{"compound": "Ba2MnTaO6", "space_group": "I4/mmm, No. 139", "method": "r²SCAN+U", "conventional cell volume [Å³]": 269.4, "number of atoms in the cell": 20, "volume per atom [Å³]": 13.47}
{"compound": "CuAuS4Cl2", "space_group": "C2, No. 5", "method": "HSE06+D3", "conventional cell volume [Å³]": 384.3, "number of formula units Z": 2}
{"compound": "TiFeSb", "space_group": "F-43m, No. 216", "method": "DFT (PBE)", "conventional cell volume [Å³]": 212.0, "number of formula units Z": 4}
{"compound": "ZnHfN2", "space_group": "P3m1, No. 156", "method": "DFT (PBEsol)", "conventional cell volume [Å³]": 47.66, "number of atoms in the cell": 4, "volume per atom [Å³]": 11.91}
{"compound": "MoCuAl4", "space_group": "P4/mmm, No. 123", "method": "MACE-MPA-0 (machine-learned potential)", "remark": "doubtful: it relaxed to a cell whose proportions differ from the given one's by over 8%", "conventional cell volume (6 atoms) [Å³]": 101.0}
{"compound": "TaNbPt4", "space_group": "P-3m1, No. 164", "method": "DFT (PBEsol)", "conventional cell volume (12 atoms) [Å³]": 194.6}
{"compound": "AuTeI", "space_group": "P21/c", "method": "r²SCAN+D3", "conventional cell volume (Z = 4) [Å³]": 396.1}
{"compound": "K4ThPa3O12", "space_group": "Im-3m, No. 229", "method": "DFT (r2SCAN)", "conventional cell volume (40 atoms) [Å³]": 677.2}
{"compound": "Ca2GeP2", "space_group": "Cmc2_1, No. 36", "method": "PET-MAD-S 1.6 (machine-learned potential)", "conventional cell volume (Z = 4) [Å³]": 450.7}
{"compound": "IrNi2", "space_group": "I4/mcm, No. 140", "method": "PET-OMat-S (machine-learned potential)", "conventional cell volume (Z = 4) [Å³]": 161.7}
{"compound": "Au2V2F15", "space_group": "C2/m, No. 12", "method": "r²SCAN+U", "conventional cell volume [Å³]": 651.7, "number of atoms in the cell": 38, "volume per atom [Å³]": 17.15}
{"compound": "ScCuSn", "space_group": "F-43m, No. 216", "method": "DFT (r2SCAN)", "conventional cell volume [Å³]": 237.8, "number of atoms in the cell": 12}
{"compound": "AlS", "space_group": "Pnnm, No. 58", "method": "DFT (r2SCAN)", "conventional cell volume (8 atoms) [Å³]": 185.5}
{"compound": "Mg4GeSnO8", "space_group": "P3m1, No. 156", "method": "DFT (PBEsol)", "conventional cell volume (14 atoms) [Å³]": 161.6}
{"compound": "Al2Ge4O11", "space_group": "P-1, No. 2", "method": "r²SCAN+D4", "conventional cell volume (Z = 1) [Å³]": 229.2}
{"compound": "V5Co", "space_group": "Cmmm, No. 65", "method": "hybrid DFT (HSE06)", "conventional cell volume [Å³]": 148.4, "number of atoms in the cell": 12}
{"compound": "Na2AgMnCl5", "space_group": "Cmc2_1, No. 36", "method": "r²SCAN+U", "conventional cell volume [Å³]": 851.4, "number of formula units Z": 4}
{"compound": "HfTiSi2C4", "space_group": "P3m1", "method": "DFT (PBEsol)", "conventional cell volume [Å³]": 97.86, "number of formula units Z": 1}
{"compound": "AgCd2(PO4)2", "space_group": "P-1, No. 2", "method": "DFT (r2SCAN)", "conventional cell volume [Å³]": 173.7, "number of atoms in the cell": 13}
{"compound": "NaFeO3", "space_group": "Imma, No. 74", "method": "r²SCAN+U", "conventional cell volume [Å³]": 208.0, "number of formula units Z": 4}
{"compound": "Ca2AuAs", "space_group": "Fm-3m, No. 225", "method": "MACE-MPA-0 (machine-learned potential)", "conventional cell volume [Å³]": 385.0, "number of atoms in the cell": 16}
{"compound": "Ag2CoSn", "space_group": "Fm-3m, No. 225", "method": "DFT (PBE)", "remark": "doubtful: the run may have ended in a false, metastable or unconverged electronic or spin state", "conventional cell volume (Z = 4) [Å³]": 283.9}
{"compound": "Fe2B2O5", "space_group": "P-1", "method": "optB86b-vdW", "conventional cell volume [Å³]": 173.2, "number of formula units Z": 2}
{"compound": "TiTaAlC", "space_group": "P6_3mc, No. 186", "method": "DFT (r2SCAN)", "conventional cell volume [Å³]": 112.1, "number of atoms in the cell": 8}
{"compound": "orthorhombic SiS2", "space_group": "Ibam", "method": "r²SCAN+D3(BJ)", "conventional cell volume [Å³]": 289.7, "number of atoms in the cell": 12, "volume per atom [Å³]": 24.14}
{"compound": "Rb3BP2", "space_group": "C2/c, No. 15", "method": "DFT (r2SCAN)", "conventional cell volume [Å³]": 783.6, "number of atoms in the cell": 24, "volume per atom [Å³]": 32.65}
{"compound": "Rb3GdSc2O6", "space_group": "I-42d, No. 122", "method": "DFT (r2SCAN)", "conventional cell volume (Z = 4) [Å³]": 965.3, "volume per atom [Å³]": 20.11}
{"compound": "SnGePb3", "space_group": "Cm, No. 8", "method": "MACE-MPA-0 (machine-learned potential)", "conventional cell volume [Å³]": 740.4, "number of formula units Z": 4}
{"compound": "NaHgF6", "space_group": "I-4, No. 82", "method": "DFT (r2SCAN)", "conventional cell volume (Z = 2) [Å³]": 247.8}
{"compound": "Cu4As", "space_group": "I4/m", "method": "HSE12", "conventional cell volume (10 atoms) [Å³]": 128.8}
{"compound": "NaAuS2", "space_group": "P4/mbm, No. 127", "method": "DFT (r2SCAN)", "conventional cell volume [Å³]": 172.1, "number of formula units Z": 2}
{"compound": "Ti4SnO10", "space_group": "P-1, No. 2", "method": "hybrid DFT (HSE06)", "conventional cell volume (30 atoms) [Å³]": 320.4}